{"formula": "C18H28Cl4N4O10S2Zn", "sg": "P-1", "xc": "r2SCAN+rVV10", "B/G": 3.07, "longitudinal elastic wave velocity (vl) [km s⁻¹]": 3.41, "transverse speed of sound [km s⁻¹]": 1.63, "mean acoustic wave velocity [km s⁻¹]": 1.83, "θ_Debye [K]": 253, "minimum phonon thermal conductivity [W/m·K]": 0.80}
{"formula": "Fd-3m Ag2MoO4(111) on R-3m RbLuS2(0001)", "xc": "r2SCAN+rVV10", "W_sep [J/m²]": 1.29, "shortest film–substrate distance [angstrom]": 2.54, "interface dipole potential step ΔV [eV]": 4.24}
{"formula": "Sn2SiS4", "sg": "P21/c", "xc": "r2SCAN+rVV10", "elastic constant C44 [GPa]": 15.2, "elastic constant C55 [GPa]": 12.8, "elastic constant C66 [GPa]": 14.2, "elastic constant C15 [GPa]": -0.7, "elastic constant C25 [GPa]": 0.8, "elastic constant C35 [GPa]": -5.9}
{"formula": "In3AlSb4", "sg": "P-43m", "xc": "r2SCAN+rVV10", "average QTAIM charge of In [e]": 0.53, "average QTAIM charge of Al [e]": 1.77, "average QTAIM charge of Sb [e]": -0.84}
{"formula": "FrRb5F6", "sg": "C2/m", "xc": "DFT (r2SCAN)", "conduction-band density-of-states effective mass [m0]": 0.45, "effective DOS Nc (T = 300 K) [cm^-3]": 7.5e+18, "energy of the next conduction band above the lowest one [eV]": 1.88, "mh* [m0]": 4.7, "mh* (DOS) [m0]": 17, "NV (300 K) [cm^-3]": 1.8e+21}
{"formula": "(11-20) Co3Be2Al surface", "sg": "P-3m1", "case": "no spin", "xc": "DFT (r2SCAN)", "work function φ [eV]": 4.89}
{"formula": "LaHBr2", "sg": "P6_3/mmc", "xc": "r2SCAN+rVV10", "energy above the hull (EAH) [meV atom⁻¹]": 0.0, "cohesive energy Ec [eV per atom]": 4.22, "D_calc [g/cc]": 4.91}
{"formula": "Cd3ZnGe2Si2As8", "sg": "P-4", "xc": "r2SCAN+rVV10", "bulk modulus B0 [GPa]": 69}
{"formula": "Ti3GeO8", "sg": "C222", "case": "holes", "xc": "HSE06 + spin-orbit coupling", "Seebeck coefficient α for a doping density of 1e+18/cm³ at 900 K [uV/K]": 870, "Seebeck coefficient α for a doping density of 1e+19/cm³ at 900 K [uV/K]": 672, "Seebeck coefficient α for a doping density of 1e+20/cm³ at 900 K [uV/K]": 474, "Seebeck coefficient α for a doping density of 1e+21/cm³ at 900 K [uV/K]": 280}
{"formula": "MgZn2N2", "sg": "P-3m1", "case": "interstitial Zn", "xc": "r2SCAN with HSE06 band edges", "remark": "further charges may be stable", "(+1/+2) charge transition level above the VBM [eV]": 1.44, "(+1/+2) charge transition level below the CBM [eV]": 0.01, "(0/+1) charge transition level above the VBM [eV]": 1.45, "(0/+1) charge transition level below the CBM [eV]": 0.00}
{"formula": "NaMnF3 (sodium manganese trifluoride)", "sg": "Pnma", "xc": "HSE06+D3", "spin magnetic moment μS on the manganese atom [μB]": 4.25}
{"formula": "BeCdSn2As4", "sg": "I-4", "case": "conduction electrons", "xc": "HSE06 + spin-orbit coupling", "max. power factor/τ (Seebeck magnitude ≥ 100 μV/K, T = 300 K) [×10¹⁰ W/(m K² s)]": 2.9, "max. power factor/τ (Seebeck magnitude ≥ 100 μV/K, T = 600 K) [×10¹⁰ W/(m K² s)]": 14, "max. power factor/τ (Seebeck magnitude ≥ 100 μV/K, T = 900 K) [×10¹⁰ W/(m K² s)]": 35}
{"formula": "Sr2GeSe4", "sg": "Ama2", "xc": "r2SCAN+rVV10", "energy above the hull (EAH) [meV atom⁻¹]": 0.0, "cohesive energy Ec [eV per atom]": 4.19, "D_calc [g/cc]": 4.66, "observed": "density = 4.66 g/cm³ (orthorhombic, calculated from lattice parameters)"}
{"formula": "beta-GaO(OH)", "sg": "Pmn21", "xc": "r2SCAN's bands fitted to HSE06's (with spin-orbit coupling)", "HSE06+SOC band gap of the bands used [eV]": 5.19}
{"formula": "Ta2FePdSn2", "sg": "I-42d", "xc": "DFT (r2SCAN)", "zz component of the Sn electric-field-gradient tensor in its principal axis system [×10²¹ V/m²]": 2.41, "electric field gradient asymmetry η at the tin nucleus": 0.98}
{"formula": "Ba12Pd6Bi", "sg": "Im-3", "xc": "DFT (r2SCAN)", "elastic constant C11 [GPa]": 37.2, "elastic constant C12 [GPa]": 8.9, "elastic constant C44 [GPa]": 8.7}